First-principles data

1. LiRuF<sub>6</sub> (P312), (11-20) biaxial strain, ε = +2%: DFT-PBEsol volume per atom 12 Å³/atom
2. melt-quenched amorphous Al<sub>0.76</sub>Y<sub>0.12</sub>Zr<sub>0.12</sub>O<sub>1.56</sub>: r²SCAN+rVV10 (remark: a learned potential made the glass) mean Born effective charge of aluminum 2.78 e, mean Born effective charge of oxygen -1.99 e, mean Born effective charge of yttrium 3.69 e, mean Born effective charge of zirconium 4.53 e
3. Sc<sub>6</sub>TaO<sub>12</sub> (R-3): DFT-r2SCAN total spin magnetic moment with spin-orbit coupling 0.99 μB per formula unit
4. copper indium selenide (CuInSe<sub>2</sub>) (I-42m), at 300 kelvin: r²SCAN+rVV10 median v<sub>g</sub> of heat-carrying phonons along the κ<sub>max</sub> direction 1.2 km s⁻¹, median phonon lifetime (heat-carrying modes, κ<sub>max</sub> direction) 12 ps
5. CsVOF3 (Pbam), at 300 K: r²SCAN+U κ<sub>L</sub> 1.1 W/(m K), C<sub>V</sub> per unit volume 2.01 MJ/(m³ K)
6. kesterite Ag2ZnGeS4, electron carriers: r²SCAN+SOC 900 K Seebeck coefficient when doped to 1e+18 carriers per cubic centimeter -433 μV/K, 900 K Seebeck coefficient when doped to 1e+19 carriers per cubic centimeter -242 μV/K, 900 K Seebeck coefficient when doped to 1e+20 carriers per cubic centimeter -97 μV/K
7. scandium carbodiimide (Sc<sub>2</sub>(CN<sub>2</sub>)<sub>3</sub>) (C2/m): r²SCAN shifted to the HSE06 gap RI at 589 nm (along b) 1.93, principal refractive index at 589 nm (5° from a) 2.03, refractive index at 589 nm nearly normal to the ab plane 3.00
8. ZnZrIrNi (F-43m), cell parameters taken from MgZrIrNi: DFT-HSE06 lowest Γ-point phonon frequency excluding acoustic modes (imaginary reported as negative) 136.1 cm⁻¹
9. anti-Ruddlesden-Popper Sr4P2O (I4/mmm): r²SCAN+rVV10 shifted to the HSE06 gap calculated onset–gap separation (E<sub>onset</sub> − E<sub>gap</sub>) 0.07 eV, direct-transition absorption onset at α = 10 × 10⁴ cm⁻¹ 2.88 eV, α at 589 nm (direct transitions only) 2.9 per μm, η<sub>max</sub> of an ideal 0.5 μm thick solar cell (direct transitions only) 21.6 %
10. Al<sub>5</sub>B<sub>2</sub>P<sub>2</sub>N<sub>5</sub> (R3m): PET-MAD-S 1.6 (machine-learned potential) lowest Γ-point phonon frequency excluding acoustic modes (imaginary reported as negative) 65.72 cm⁻¹
11. ScNbRh2 (P4/mmm): DFT-r2SCAN lightness in the CIE L*a*b* color space 80, CIE 1976 a* coordinate 0.00, CIE b* 8, CIE 1976 a,b chroma 8
12. rhombohedral BaTiO<sub>3</sub>(11-20) on top of tetragonal Cu<sub>2</sub>WS<sub>4</sub>(001): r²SCAN+rVV10 with HSE06 band edges valence band offset of BaTiO<sub>3</sub> with respect to Cu<sub>2</sub>WS<sub>4</sub> -0.687 eV, conduction band offset of BaTiO<sub>3</sub> with respect to Cu<sub>2</sub>WS<sub>4</sub> 0.678 eV
13. AlBP<sub>2</sub> (P-4m2): DFT-HSE06 lowest Γ-point phonon frequency excluding acoustic modes (imaginary reported as negative) 117.0 cm⁻¹
14. BSi2As (I-42d), at 3 GPa: DFT-HSE06 lowest Γ-point phonon frequency excluding acoustic modes (imaginary reported as negative) 155.6 cm⁻¹
15. CoPdAs (F-43m): PET-OMat-S (machine-learned potential) isotropic shear modulus μ (Hill approximation) 26.47 GPa, modulus of elasticity (Hill average) 74.58 GPa, C<sub>11</sub> 163.3 GPa, C<sub>12</sub> 122.8 GPa, C<sub>44</sub> 31.63 GPa, Hill-averaged Poisson ratio 0.409
16. CsRbAuI (F-43m): PET-MAD-S 1.6+D3(BJ) (machine-learned potential) lowest Γ-point phonon frequency excluding acoustic modes (imaginary reported as negative) 42.98 cm⁻¹
17. AuSn<sub>5</sub>Se<sub>4</sub> (I4/mmm): r²SCAN+rVV10 calculated band gap 0.0 eV
18. K<sub>2</sub>Cu<sub>4</sub>S<sub>3</sub> (C2/m): DFT-r2SCAN bulk modulus B<sub>0</sub> 47 GPa
19. In(101) on a Ti-terminated 211 MAX-type Ti<sub>2</sub>AlC(0001) substrate: r²SCAN+rVV10 (remark: this method failed its lab check) work of separation 3.10 J m-2, adhesion work (no more than twice the surface energy of the metal) 1.03 J m-2, angle of contact 0 degrees
20. Sr<sub>3</sub>CuIrO<sub>6</sub> (C2/c), neutral v<sub>O</sub>, Wyckoff site 8f, x = 0.06, y = 0.34, z = 0.04, O-rich chemical potential: DFT-r2SCAN ΔE<sub>f</sub> without atomic relaxation 4.09 eV, total moment difference (final − initial) 2 μ_B
21. sulvanite-type copper vanadium selenide, Va<sub>Cu</sub>: r²SCAN with HSE06 band edges unpaired electron number in the q = 0 state 1, unpaired electron number in the q = -1 state 0.00
22. BiAsTe<sub>3</sub> (P2<sub>1</sub>/m), (10-1) surface, terminated by 2 Te, with As beneath, from the bulk band edges: DFT-HSE06 surface EA 4.4 eV
23. MgZnO<sub>2</sub> (Pna2<sub>1</sub>), at 600 kelvin: DFT-r2SCAN cutoff frequency for 50% of the phonon heat transport in 100 nm grains 89 cm⁻¹, cutoff frequency for 90% of the phonon heat transport in 100 nm grains 231 cm⁻¹
24. Sc<sub>2</sub>TiRh<sub>5</sub>Si<sub>2</sub> (P4/mbm): DFT-r2SCAN 3d-projected local density of states at the Fermi level per eV per scandium atom 0.37, 3d-projected local density of states at the Fermi level per eV per titanium atom 0.51, 4d-projected local density of states at the Fermi level per eV per rhodium atom 0.29, 3p-projected local density of states at the Fermi level per eV per silicon atom 0.22
25. SrRu<sub>2</sub>O<sub>6</sub> (P-31m): SOGGA11 C<sub>44</sub> 18.49 GPa, Hill-averaged Poisson ratio 0.327, isotropic aggregate V<sub>P</sub> 5.108 km s⁻¹, v<sub>t</sub> (polycrystal) 2.590 km s⁻¹, Debye temperature derived from elastic moduli 353.9 K
26. C<sub>8</sub>H<sub>16</sub>BrCoN<sub>4</sub>O<sub>5</sub> (P2<sub>1</sub>/m): r²SCAN+rVV10 energy above the convex hull 322 meV atom⁻¹, cohesive energy per atom 4.27 eV/atom, density ρ 1.89 g/cm³
27. BaAtF (P4/nmm): r²SCAN+rVV10 EFG V<sub>zz</sub> (F) -1.04 ×10²¹ V/m², η of the EFG at F 0.00
28. Nd2Ni2Ga (Immm): DFT-PBEsol density ρ 8.556 g/cm³, avg. NN distance r<sub>NN</sub> 2.653 angstrom, a-axis length 4.161 angstrom, lattice parameter b 5.236 angstrom, lattice parameter c 8.474 angstrom, average of the 15 shortest interatomic distances from the Nd site 3.174 angstrom
29. Ag<sub>2</sub>HgSiSe<sub>3</sub>S (Cm), Ag<sub>i</sub>: the study of a defect (r²SCAN+rVV10, against HSE06's band edges) E<sub>form</sub> (mid-gap Fermi level, growth conditions favoring the defect) 0.57 eV, energy to form the interstitial from its elemental reservoir at a mid-gap Fermi level 0.57 eV
30. C<sub>9</sub>H<sub>8</sub>BrN<sub>3</sub>O (P-1): r²SCAN+rVV10 electron m* (∥ a) 4.4 m0, m<sub>e</sub>* at 2° from the ab-plane normal 37 m0
31. Ni<sub>4</sub>RuZn<sub>5</sub> (Pmmm): DFT-r2SCAN modulus of elasticity in shear 68.0 GPa, elastic modulus 181 GPa, negative ratio of transverse to axial strain 0.33, density ρ 9.20 g/cm³, bulk modulus (K) 175 GPa, universal anisotropy index A^U 3.3
32. hexagonal gallium mononitride, nearest-neighbor B<sub>Ga</sub>–In<sub>Ga</sub> pair: DFT-r2SCAN binding energy E<sub>b</sub> (energy cost of separating the pair) for (B<sub>Ga</sub>–In<sub>Ga</sub>)<sup>+</sup> formed from B<sub>Ga</sub><sup>+</sup> + In<sub>Ga</sub><sup>0</sup> 0.23 eV, binding energy E<sub>b</sub> (energy cost of separating the pair) for (B<sub>Ga</sub>–In<sub>Ga</sub>)<sup>0</sup> formed from B<sub>Ga</sub><sup>0</sup> + In<sub>Ga</sub><sup>0</sup> 0.16 eV